We ran DFT (r2SCAN) on Ca5Ag3 (I4/mcm) and found that its distance to the convex hull is 0.0 meV per atom, its cohesive energy per atom is 2.64 eV per atom, its DOS at EF is 0.64 per eV per atom, its unenhanced Sommerfeld coefficient γ is 12.08 mJ/(mol K²) and its mass density is 3.68 g/cm3.